Computed values

r2SCAN+rVV10 predicts that CsCrTe (P4/nmm) has a magnetic moment of 0.00 μB/formula unit.
r2SCAN+rVV10 predicts that In2TeS2 (Cc) has a magnetic moment of 0.00 μB/formula unit.
r2SCAN+rVV10 predicts that Te4Ti5 (I4/m, tetragonal) has a magnetic moment of 0.00 μB/formula unit.
r2SCAN meta-GGA predicts that dicalcium stannate (Ca2SnO4) (Pbam, orthorhombic) has a magnetic moment of 0.00 μB/formula unit.
r2SCAN+rVV10 gives CaRhSr2 (Pnma, orthorhombic) a magnetic moment of 0.00 μB/formula unit.
r2SCAN meta-GGA predicts that Cd2GeS4 (I-4, tetragonal) has a magnetic moment of 0.00 μB/formula unit.
revTPSS gives Ge3Zr5 (P63/mcm, hexagonal) a magnetic moment of 0.00 μB/formula unit.
r2SCAN meta-GGA gives C2Lu2Te (C2/m, monoclinic) a magnetic moment of 0.00 μB/formula unit.